Computed values

r2SCAN predicts that CsK4Cu3F12 (Im-3) has a nearest-neighbour bond length d(Cu–F) of 1.83 Å, a nearest-neighbour bond length d(K–F) of 2.58 Å and a nearest-neighbour bond length d(Cs–F) of 3.37 Å.